compound & space group & method & result \\
\hline
Cu2NiWS5 & P-3m1 & r²SCAN+rVV10 & volume 16.0 Å³ per atom \\
Ba2Cu(OH)6 & P21/c, No. 14 & HSE06 & calculated least direct gap 4.38 eV \\